NbSiC2 (P-4m2); PBE; cell volume 49.91 Å³; number of atoms in the cell 4; volume per atom 12.48 Å³
Cd3HgTe4 (Amm2); MACE-MPA-0+D3(BJ) (machine-learned potential); cell volume V 593.1 Å³; number of atoms in the cell 16
K3Cu4Te4 (P63/mmc); HSE06+D3; unit cell volume 632.9 Å³; number of formula units Z 2; volume per atom 28.77 Å³
Ba3SrB8S16 (P422); r²SCAN; unit cell volume 589.1 Å³; number of formula units Z 1; volume per atom 21.04 Å³
LaMnSi (P4/nmm); PET-OMat-S (machine-learned potential); unit cell volume (6 atoms) 124.5 Å³
ErAs (P63/mmc); r²SCAN; unit-cell volume (Z = 4) 193.1 Å³; volume per atom 24.14 Å³
Ge2Sb2S5 (Cm); PBE; unit cell volume (18 atoms) 460.6 Å³; volume per atom 25.59 Å³
Ta4Mo3 (R-3m); PBEsol; conventional cell volume (hexagonal axes, Z = 3) 346.8 Å³
boron sillenite (Bi12BO20); r²SCAN; cell volume (Z = 2) 1012 Å³
KCr4O8 (I4/m); PBEsol; volume of the unit cell (26 atoms) 274.6 Å³
Ti3Mn4Si4 (Immm); r²SCAN; volume of the conventional unit cell 302.9 Å³; number of atoms in the cell 22
Nb2IrAl3 (P63/mmc); r²SCAN; unit cell volume 185.4 Å³; number of atoms in the cell 12
SiGe2 (Imm2); r²SCAN; unit cell volume (Z = 4) 261.6 Å³
ZnHgTe2 (R3m); PET-OMAD-S+D3(BJ) (machine-learned potential); conventional cell volume (hexagonal axes) 360.6 Å³; number of formula units Z 3
SnSi2O6 (C2); r²SCAN; unit-cell volume 252.2 Å³; number of formula units Z 2
AlInSb2 (P-4m2); LAK; volume of the unit cell (4 atoms) 135.7 Å³